First-principles data

beta-hafnium molybdate
functional: r2SCAN+rVV10
total spin moment: 0.00 μB per formula unit